First-principles data

[EAM (force field)] TaW (Amm2, #38): cell volume V = 201.5 Å³, number of formula units Z = 6
[PBEsol] Al₂Co₃Nb₃ (R32, #155): cell volume V (hexagonal axes) = 334.4 Å³, number of formula units Z = 3, volume per atom = 13.93 Å³
[PET-OMat-S (machine-learned potential)] FeCo2PtB2 (Fmm2): cell volume V = 235.2 Å³, number of atoms in the cell = 24
[r2SCAN] WO3 (Pm-3m): cell volume V = 54.72 Å³, number of formula units Z = 1, volume per atom = 13.68 Å³
[PET-OMat-S (machine-learned potential)] Ge₃Pb (P4̄m2, #115): cell volume V (4 atoms) = 114.2 Å³
[PBEsol] Lu₃O (P6₃/mcm, #193): cell volume V = 165.8 Å³, number of atoms in the cell = 8
[PET-OMat-S (machine-learned potential)] BaCaZnSn (F-43m): cell volume V (Z = 4) = 519.7 Å³
[r²SCAN+rVV10] GePtS (Pmn2₁, #31): cell volume V (Z = 2) = 104.9 Å³, volume per atom = 17.49 Å³
[r²SCAN+rVV10] Li2CuN (P-3m1): cell volume V (Z = 1) = 42.20 Å³
[r2SCAN] Ba₃CdTa₂O₉ (barium cadmium tantalate) (P3̄m1, #164): cell volume V = 218.1 Å³, number of formula units Z = 1
[HSE06] Au₂Si₂U (I4/mmm, #139): cell volume V = 187.8 Å³, number of atoms in the cell = 10, volume per atom = 18.78 Å³
[PBEsol] Cl₆In₂PbZn (R3, #146): cell volume V (hexagonal axes, Z = 3) = 828.1 Å³
[r²SCAN+rVV10] TlBiTe₂ (thallium bismuth telluride) (R3̄m, #166): cell volume V (hexagonal axes, 12 atoms) = 416.3 Å³, volume per atom = 34.69 Å³
[PBEsol+D3] BeGe₂MgP₄ (I4̄, #82): cell volume V = 308.2 Å³, number of formula units Z = 2
[HSE06] β-tungsten disilicide: cell volume V (9 atoms) = 119.6 Å³, volume per atom = 13.29 Å³
[r2SCAN] AlBi₂In (Amm2, #38): cell volume V (8 atoms) = 227.1 Å³, volume per atom = 28.38 Å³
[r2SCAN] cubic lithium bismuthide: cell volume V = 303.5 Å³, number of atoms in the cell = 16
[PBEsol] In₃NSb₂ (P3m1, #156): cell volume V (Z = 2) = 330.3 Å³, volume per atom = 27.52 Å³
[r2SCAN] PtRu₈ (I4/mmm, #139): cell volume V = 248.0 Å³, number of formula units Z = 2, volume per atom = 13.78 Å³
[HSE06] BaCoIr₂ (R3m, #160): cell volume V (hexagonal axes, 12 atoms) = 275.4 Å³, volume per atom = 22.95 Å³
[PET-MAD (a learned potential that was trained on r²SCAN), at its own relaxed structure and not DFT's] CsCl-type IrZr: cell volume V (2 atoms) = 36.08 Å³
[r²SCAN+rVV10] CdSiSb2 (P-4m2): cell volume V = 120.2 Å³, number of atoms in the cell = 4
[PBEsol] Al₆C₁₀Hf₃Ta₃ (P3̄m1, #164): cell volume V = 251.2 Å³, number of formula units Z = 1, volume per atom = 11.42 Å³
[r²SCAN+U+rVV10] rhombohedral BiFeO3 (R3c): cell volume V (hexagonal axes, 30 atoms) = 369.9 Å³